First-principles data

Cs2CoO3 (Cmce, no. 64), 300 K; r2SCAN+U; a-axis phonon thermal conductivity κ_ph 1.7 W/m·K; lattice thermal conductivity along [010] 0.71 W/m·K; lattice part of the thermal conductivity along c 0.81 W/m·K